formula & space group & case & method & remark & result \\
\hline
Pd2Si(11-21) deposited on rhombohedral Ga2O3(01-12) & - & - & r2SCAN+rVV10 & - & minimum distance across the interface d_min 1.68 Å; interfacial dipole shift 0.492 eV \\
Br4 Cs2 I2 Pd1 & I4/mmm, no. 139 & p-type carriers & r2SCAN+SOC & The undoped crystal's own electrons and holes change the coefficient by 10 μV/K or more up to 10¹⁹ per cm³ at 600 K and up to 10²⁰ at 900 K, and the second set's often at heavier doping and lower temperature too. Those values, of which some even have their sign reversed, hang on the gap, and on giving electrons and holes the same relaxation time. r2SCAN usually makes a gap too narrow. HSE06 gives these bands a gap of 1.02 eV & maximum power factor per unit relaxation time (PF/τ) for Seebeck magnitudes ≥ 100 μV/K at 300 K 6.9 ×10¹⁰ W/(m K² s) \\
Cl4 H3 K1 & R-3c, no. 167 & - & DFT-r2SCAN & - & energy separation between the two highest valence bands 0.00 eV \\
Al3 Ca3 Cu1 Si2 & P-62m, no. 189 & - & DFT-r2SCAN & - & Drude plasma energy ħΩ_p 2.46 eV; root-mean-square Fermi velocity 4.67 ×10⁵ m/s; product of resistivity and mean free path 40.8 ×10⁻¹⁶ Ω m²; smallest intraband plasma frequency 2.27 eV; maximum Drude plasma frequency 2.54 eV; resistivity–mean free path product along the best axis 39.9 ×10⁻¹⁶ Ω m² \\
Bi2 Co1 O8 Ru1 & Cmmm, no. 65 & - & r2SCAN+U & - & unsigned on-site spin magnetic moment (Co, w/ SOC) 2.51 μB; unsigned on-site spin magnetic moment (Ru, w/ SOC) 1.21 μB \\
In1 O3 Si1 & P-31m, no. 162 & - & DFT-r2SCAN & - & clamped-ion permittivity ε_∞ computed with the r2SCAN functional 3.48 \\
F4 Rb1 Sc1 & Cmcm, no. 63 & - & r2SCAN shifted to the HSE06 gap & - & refractive index n_a at 589 nm 1.42; real part of the refractive index for E ∥ b at 589 nm 1.44; RI at 589 nm (along c) 1.45 \\
C2 F6 O6 S2 Zn1 & R-3, no. 148 & two-dimensional crystal, 2 layers & HSE06+D3 & - & cleavage energy E_cl 0.09 J m⁻² \\
Fr2 I6 Li1 Mo1 & Fm-3m, no. 225 & - & r2SCAN+U+rVV10 shifted to the HSE06 gap & - & optical absorption coefficient for vertical transitions at a wavelength of 589 nm 0.00 per μm; photovoltaic efficiency limit of a 0.5 μm film from direct optical transitions 5.1 % \\
Pb4 S3 Se2 Zn1 & I4mm, no. 107 & - & PET-OMat-S (machine-learned potential) & without LO-TO splitting & ω_max(Γ) 238 cm^-1 \\
HfO2 with an AgHf overlayer & - & - & r2SCAN with HSE06 band edges & a learned potential made the glass; doubtful & Schottky barrier to the valence band 4.289 eV \\
P2 Sb1 Se6 Tl1 & P21, no. 4 & - & r2SCAN+rVV10 & - & mean atoms-in-molecules (AIM) basin volume for Tl 29.8 Å³; mean atoms-in-molecules (AIM) basin volume for Sb 23.7 Å³; mean atoms-in-molecules (AIM) basin volume for P 14.9 Å³; mean atoms-in-molecules (AIM) basin volume for Se 31.2 Å³ \\
Fe4 Mg1 Ti1 & F-43m, no. 216 & - & EAM (force field) & - & bulk modulus K 158 GPa \\
Al0.6Ti0.4O1.7 gate dielectric on InGaAs2 & - & - & r2SCAN with hybrid band edges & a learned potential made the glass; this method failed its lab check & CBO (Al0.6Ti0.4O1.7 relative to InGaAs2) 2.024 eV; VBO (hole barrier) 3.308 eV \\
In2 Ir3 Sn2 & C2/m, no. 12 & - & DFT-r2SCAN & - & lightness (L*) 75; a* (CIELAB colour) 2; CIELAB yellow-blue coordinate b* 5; CIELAB chroma C* 5 \\
Cd1 N6 & C2, no. 5 & - & rev-vdW-DF2 & - & mean atomic volume 14.1 Å³ per atom \\